crystal	symmetry	functional	E<sub>form</sub> [eV atom⁻¹]
PbGe(BO<sub>3</sub>)<sub>2</sub>	R-3	GGA-PBEsol	-2.00
Cs<sub>2</sub>PdF<sub>6</sub>	Fm-3m	r²SCAN+rVV10	-2.39
Mg3Sb2P4	P-43m	PET-MAD-S 1.6 (machine-learned potential)	-0.17
Mg2ScNbO6	P4/mmm	GGA-PBEsol	-2.52